{"compound": "Pd2 Pt5 Ta1", "space_group": "I4/mmm", "method": "r2SCAN", "energy above the ground-state hull [meV/atom]": 0.0, "E_coh per atom [eV atom⁻¹]": 6.03, "DOS(E_F) [per eV per atom]": 0.91, "γ_bare [mJ/(mol K²)]": 17.20, "D_calc [g cm⁻³]": 18.45, "E_form (SOC) [eV atom⁻¹]": -0.443}
{"compound": "CrPd12Al3", "space_group": "P4/mmm", "method": "r2SCAN", "energy above the ground-state hull [meV/atom]": 36, "E_coh per atom [eV atom⁻¹]": 4.46, "DOS(E_F) [per eV per atom]": 0.73, "γ_bare [mJ/(mol K²)]": 27.4, "D_calc [g cm⁻³]": 10.05}
{"compound": "CuZnSb", "space_group": "F-43m", "method": "r2SCAN", "energy above the ground-state hull [meV/atom]": 61, "E_coh per atom [eV atom⁻¹]": 2.67, "DOS(E_F) [per eV per atom]": 0.25, "γ_bare [mJ/(mol K²)]": 1.80, "D_calc [g cm⁻³]": 7.51, "E_form (SOC) [eV atom⁻¹]": -0.029}
{"compound": "AuSn alloyed with Co at 1 of 10 Au positions", "method": "r2SCAN", "(V_compound − V_elements)/V_elements [%]": 0.466, "formation enthalpy ΔH_f [eV/atom]": -0.164, "formation energy relative to competing phases [eV/atom]": 0.016}
{"compound": "Ba3Si2N2", "space_group": "P21/m", "method": "r2SCAN+rVV10", "energy above the ground-state hull [meV/atom]": 150, "E_coh per atom [eV atom⁻¹]": 4.58, "DOS(E_F) [per eV per atom]": 0.21, "γ_bare [mJ/(mol K²)]": 3.43, "D_calc [g cm⁻³]": 4.69}
{"compound": "F7 Li1 Sb2", "space_group": "Pnma", "method": "r2SCAN+rVV10", "constant-volume heat capacity at 50 K [J/(mol K)]": 54, "constant-volume heat capacity at 100 K [J/(mol K)]": 115, "constant-volume heat capacity at 200 K [J/(mol K)]": 183, "constant-volume heat capacity at 298 K [J/(mol K)]": 212, "constant-volume heat capacity at 600 K [J/(mol K)]": 239, "constant-volume heat capacity at 1000 K [J/(mol K)]": 245}
{"compound": "Se₀.₄₃As₀.₂₇Ge₀.₁₅Te₀.₁₅ glass", "method": "r2SCAN+rVV10", "remark": "a learned potential made the glass", "vibrational entropy at room temperature [k_B per atom]": 5.02, "ZPE [meV/atom]": 26.3}
{"compound": "Pd2 Rh1 Sc2 Sn3 Y1", "space_group": "Amm2", "method": "r2SCAN", "energy above the ground-state hull [meV/atom]": 14, "E_coh per atom [eV atom⁻¹]": 4.88, "DOS(E_F) [per eV per atom]": 0.35, "γ_bare [mJ/(mol K²)]": 7.38, "D_calc [g cm⁻³]": 7.88, "E_form (SOC) [eV atom⁻¹]": -0.927}
{"compound": "Ag3 Al4 La2 Sn1", "space_group": "P4̄m2", "method": "r2SCAN", "energy above the ground-state hull [meV/atom]": 54, "E_coh per atom [eV atom⁻¹]": 3.84, "DOS(E_F) [per eV per atom]": 0.37, "γ_bare [mJ/(mol K²)]": 8.7, "D_calc [g cm⁻³]": 6.29, "E_form (SOC) [eV atom⁻¹]": -0.431}
{"compound": "As1 Eu1 Fe2 N1", "space_group": "Cmcm", "method": "r2SCAN", "energy above the ground-state hull [meV/atom]": 0.0, "E_coh per atom [eV atom⁻¹]": 4.56, "DOS(E_F) [per eV per atom]": 0.48, "γ_bare [mJ/(mol K²)]": 5.70, "D_calc [g cm⁻³]": 7.88}
{"compound": "Mg1 Pd4 Pt2", "space_group": "C2/m", "method": "r2SCAN", "energy above the ground-state hull [meV/atom]": 36, "E_coh per atom [eV atom⁻¹]": 4.52, "DOS(E_F) [per eV per atom]": 1.07, "γ_bare [mJ/(mol K²)]": 17.57, "D_calc [g cm⁻³]": 13.2, "E_form (SOC) [eV atom⁻¹]": -0.308}
{"compound": "La1 Ni1 Sb2", "space_group": "P4/nmm", "system": "biaxially strained by -0.5% in the (110) plane", "method": "PBEsol+DMFT", "electronic specific heat coefficient [mJ/(mol K²)]": 7.028}
{"compound": "Au2 Ti1 Zn1", "space_group": "P4/mmm", "method": "PBEsol+DMFT", "electronic specific heat coefficient [mJ/(mol K²)]": 11.008}
{"compound": "Au1 Ca1 Mg3", "space_group": "P2₁/m", "method": "r2SCAN", "energy above the ground-state hull [meV/atom]": 50, "E_coh per atom [eV atom⁻¹]": 2.50, "DOS(E_F) [per eV per atom]": 0.52, "γ_bare [mJ/(mol K²)]": 6.10, "D_calc [g cm⁻³]": 4.31, "E_form (SOC) [eV atom⁻¹]": -0.382}
{"compound": "yavapaiite-type BaGe(PO₄)₂", "space_group": "C2/m", "method": "r2SCAN", "phonon entropy S_ph(50 K) [J/(mol K)]": 16, "phonon entropy S_ph(100 K) [J/(mol K)]": 52, "phonon entropy S_ph(200 K) [J/(mol K)]": 130, "phonon entropy S_ph(298 K) [J/(mol K)]": 199, "phonon entropy S_ph(600 K) [J/(mol K)]": 359, "phonon entropy S_ph(1000 K) [J/(mol K)]": 497}
{"compound": "Nb1 Ru2 Ta2 W1", "space_group": "Cmmm", "system": "at 20 GPa", "method": "PBEsol+DMFT", "electronic specific heat coefficient [mJ/(mol K²)]": 9.072}